First-principles data

Task: estimate the r2SCAN result for K2TmPuO6 (potassium thulium plutonium oxide) (space group Fm-3m, No. 225).
Answer: sizes of spin moments without 4f moments (with spin-orbit coupling, Pu) 1.09 μB